Simulation summary

- scandium plutonium oxide ScPuO$_{5}$ [C2/c]: DFT-HSE06 calculated band-gap energy 2.89 eV
- AlCaGeH [P3m1]: DFT-HSE06 calculated band-gap energy 1.02 eV
- C$_{7}$H$_{5}$AtO$_{2}$ [P2$_{1}$]: DFT (LDA) calculated band-gap energy 2.25 eV
- Sr2Ir2InSi [P4mm]: DFT-r2SCAN calculated band-gap energy 0.00 eV
- CdCs$_{2}$P$_{2}$O$_{7}$ [Pnma]: DFT-HSE06 calculated band-gap energy 5.32 eV
- manganese indium germanide Mn$_{2}$In$_{2}$Ge [P$\bar{3}$m1]: DFT-r2SCAN calculated band-gap energy 0.00 eV
- NaZnSiO3(OH) [P212121]: DFT-HSE06 calculated band-gap energy 5.38 eV
- ordered Mg$_{0.5}$Zn$_{0.5}$F$_{2}$ [Pnc2]: GW (G₀W₀@r²SCAN) calculated band-gap energy 9.58 eV
- zinc silicate-II: DFT-HSE06 calculated band-gap energy 4.69 eV [lab value: Zn2SiO4 (willemite, R-3): band gap 5.4 eV]
- ZnMnO3 [Pnma]: DFT-HSE06 calculated band-gap energy 2.15 eV
- Ni-Sn compound Ni$_{2}$Sn [Pmmn]: HISS calculated band-gap energy 0.00 eV
- Mg-Sc compound Mg$_{5}$Sc$_{3}$ [I4/mmm], (100) slab, 10.0 Å thick film: DFT-PBEsol calculated band-gap energy 0.00 eV
- sodium cadmium phosphide Na$_{4}$CdP$_{2}$ [Cc]: r²SCAN+rVV10 calculated band-gap energy 1.01 eV
- omega-Al$_{7}$Cu$_{2}$Fe: DFT-r2SCAN calculated band-gap energy 0.00 eV
- half-Heusler NbIrGe [F-43m]: DFT-HSE06 calculated band-gap energy 1.29 eV
- cesium potassium sulfide CsKS [R$\bar{3}$m], lattice fixed to that of CsRbS: DSH calculated band-gap energy 4.28 eV